compound; space group; method; result
ZrIrSi; Pnma; DFT (PBEsol); unit cell volume (Z = 4) 189.6 Å³
BaSc2AgZn; I4mm; r2SCAN meta-GGA; conventional cell volume (Z = 2) 269.6 Å³
Br2 Cl4 Rb2 Ti1; I4/mmm, No. 139; GAM; "unit cell volume 554.6 Å³; number of formula units Z 2"
Cs3 La2 Pu1 Se6; C2/m, No. 12; r2SCAN+rVV10; "unit cell volume 841.4 Å³; number of atoms in the cell 24; volume per atom 35.06 Å³"
Cr1 Ir2 Rh9; P4/mmm, No. 123; r2SCAN meta-GGA; "cell volume (Z = 1) 164.9 Å³; volume per atom 13.74 Å³"
Ge1 Hf2 O8 Ti1; P-4m2, No. 115; DFT (PBE); "cell volume V (Z = 1) 129.4 Å³; volume per atom 10.79 Å³"
Cl6 Ni2 Pd1; C2/m, No. 12; r2SCAN+U; volume of the conventional unit cell (18 atoms) 393.7 Å³
Cr2 Rh3 Zn1; P4/mmm, No. 123; DFT (PBEsol); volume of the conventional unit cell (Z = 1) 79.04 Å³
Au2 Ge1 S4 Zn1; Pmn2_1, No. 31; HSE06 hybrid DFT; "cell volume 361.0 Å³; number of atoms in the cell 16; volume per atom 22.56 Å³"
PbGe; F-43m; r2SCAN meta-GGA; "unit cell volume 257.4 Å³; number of formula units Z 4; volume per atom 32.17 Å³"
Mg2 O6 Ti1 Zr1; I4mm, No. 107; r2SCAN meta-GGA; "volume of the unit cell 269.3 Å³; number of formula units Z 2"
F6 Rh1 Sr1; R-3, No. 148; r2SCAN meta-GGA; unit cell volume (hexagonal axes, Z = 3) 371.5 Å³